First-principles data

Ta3As5 [P4/mmm] by DFT (PBEsol) -> cell volume V 133.3 Å³, number of formula units Z 1, volume per atom 16.66 Å³
RbMn3F12 [I4/m, #87] by PBE+U -> cell volume V 401.3 Å³, number of formula units Z 2, volume per atom 12.54 Å³
Ge2SiC [Cm, #8] by DFT-LDA -> cell volume V (Z = 4) 267.5 Å³
Ni8RhS8 [Fm-3m, #225] by r2SCAN meta-GGA -> cell volume V 998.9 Å³, number of atoms in the cell 68
Au2AgCd [P4/mmm, #123] by TM -> cell volume V (4 atoms) 70.22 Å³
B2 LaZn by r2SCAN meta-GGA -> cell volume V 52.88 Å³, number of formula units Z 1
Ti5Sn2S12 [C2/m] by r2SCAN+rVV10 -> cell volume V (38 atoms) 794.6 Å³
ZnSc2Au [Fm-3m] by DFT-LDA -> cell volume V 284.9 Å³, number of formula units Z 4
AlCo2 [Fd-3m, #227] by r2SCAN meta-GGA -> cell volume V (Z = 8) 291.7 Å³
GaAsO3 [R-3, #148] by r2SCAN meta-GGA -> cell volume V (hexagonal axes) 415.5 Å³, number of formula units Z 6
SnSiGe2 [Cm, #8] by DFT-LDA -> cell volume V 565.9 Å³, number of formula units Z 6
Zr2O3Se [P4/nmm, #129] by r2SCAN+rVV10 -> cell volume V 167.5 Å³, number of formula units Z 2, volume per atom 13.96 Å³
ZrTi2PdSi4 [Pmmm, #47] by DFT-LDA -> cell volume V (Z = 1) 117.0 Å³, volume per atom 14.63 Å³
RuIr2NiAl4 [Pmmm, #47] by DFT (PBE) -> cell volume V 106.4 Å³, number of atoms in the cell 8, volume per atom 13.30 Å³
K2CoZnF6 [P4/mmm] by PBE+U -> cell volume V 140.1 Å³, number of atoms in the cell 10
cubic cesium lead bromide [Pm-3m, #221] by LAK -> cell volume V 215.0 Å³, number of atoms in the cell 5